Simulation summary

At the r²SCAN level, Al<sub>5</sub>Co<sub>4</sub>Si<sub>3</sub> (P-43m) shows a volume of 13.8 Å³/atom.
At the r2SCAN+rVV10 level, K<sub>5</sub>HCl<sub>4</sub> (Immm) shows a distance to the next valence band of 2.18 eV.
According to r2SCAN with HSE06 band edges, a lithium self-interstitial (Li<sub>i</sub>) in lithium ditungstate (P-1) has a zero phonon line (hole capture at charge 0) of 4.10 eV, a mean phonon energy (hole capture at charge 0) of 81 meV, an emission peak if radiative (hole capture at charge 0) of 3.22 eV and an emission width at 300 K (hole capture at charge 0) of 0.65 eV.
According to r2SCAN+rVV10, CdHgS<sub>2</sub> (R3m) has a hole mass (in the ab plane) of 0.62 m_e and a hole mass (along c) of 1.4 m_e.
According to r2SCAN+rVV10, Ba3Te2Se (P-3m1) has a shear modulus of 20.0 GPa, a Young's modulus of 50.4 GPa, a Poisson ratio of 0.26, a density of 5.08 g/cm³, a hydrostatic bulk modulus of 34.8 GPa and a universal anisotropy index of 1.4.
According to HSE06, a calcium self-interstitial (Ca<sub>i</sub>) in calcium indium oxide (Fd-3m) (remark: further charges may be stable) has a transition level above valence band (+2/+1) of 3.36 eV, a transition level below conduction band (+2/+1) of 0.20 eV, a transition level above valence band (+1/0) of 3.51 eV and a transition level below conduction band (+1/0) of 0.05 eV.
According to r²SCAN, cubic perovskite praseodymium orthoaluminate has an electrons per atom (filled shells, Pr 5d) of 1.2, a band centre from the valence band top (filled shells, Pr 5d) of -2.92 eV, an electrons per atom (filled shells, Al 3p) of 0.6, a band centre from the valence band top (filled shells, Al 3p) of -4.27 eV, an electrons per atom (filled shells, O 2p) of 5.1 and a band centre from the valence band top (filled shells, O 2p) of -2.50 eV.
According to r²SCAN, InRh<sub>5</sub>Sc<sub>2</sub>Ge<sub>2</sub> (P4/mbm) has an absorption of a small sphere in water (400 to 700 nm) of 15 μm²/μm³ and an absorption of a small sphere in water (700 to 1350 nm) of 4.2 μm²/μm³.
At the r2SCAN+rVV10 level, the (001) face of TiBa<sub>2</sub>Se<sub>4</sub> (P2<sub>1</sub>/m) (Ba-terminated, with Se beneath) shows a surface energy of 0.50 J/m2.
According to HSE06 with spin–orbit coupling, p-type transport in HgAgPS<sub>4</sub> (Pc) has a Seebeck coefficient at 600 K (doping 1e+18 per cm³) of 614 μV/K, a Seebeck coefficient at 600 K (doping 1e+19 per cm³) of 417 μV/K, a Seebeck coefficient at 600 K (doping 1e+20 per cm³) of 229 μV/K and a Seebeck coefficient at 600 K (doping 1e+21 per cm³) of 82 μV/K.
According to r²SCAN, FeNaK<sub>2</sub>O<sub>3</sub> (Cmme) has a net moment of 0.00 μB/atom.
According to r2SCAN+rVV10 with HSE06 band edges, Cl on O's site in ZrMo2O8 (C2/m) (site 4i at 0.39 0 0.63) has a zero phonon line (hole capture at charge 0) of 3.38 eV, a relaxation energy (hole capture at charge 0) of 0.99 eV, a mean phonon energy (hole capture at charge 0) of 83 meV, a lower bound on the Huang Rhys factor (hole capture at charge 0) of 11.9, a classical barrier to nonradiative capture (hole capture at charge 0) of 1.43 eV and an emission peak if radiative (hole capture at charge 0) of 2.39 eV.
According to r2SCAN+rVV10, a HfS<sub>2</sub>/MoSe<sub>2</sub> van der Waals heterostructure has a binding energy of 15.5 meV/Å², a spacing of 3.47 Å and an interface dipole of 0.0476 eV.
At the r²SCAN level, NiCaSi (C2/m) shows a unscreened plasma energy of free electrons of 3.61 eV, a least unscreened plasma energy over polarisations of 1.92 eV, a lowest plasmon of 13.72 eV, a plasmonic quality −ε1/ε2 at 633 nm of 0.21, a sunlight absorbed by an opaque piece of 48 % and a daylight through a 10 nm film of 39 %.
According to r²SCAN, NaNbSe2 (P63/mmc) has a bulk over shear modulus of 1.54, a longitudinal sound speed of 4.79 km/s, a transverse sound speed of 2.83 km/s, a mean sound speed of 3.13 km/s, a Debye temperature of 341 K and a minimum lattice thermal conductivity of 0.78 W/(m K).
At the HSE06 level, InVO4 (I-4) shows a theoretical least direct gap of 4.81 eV.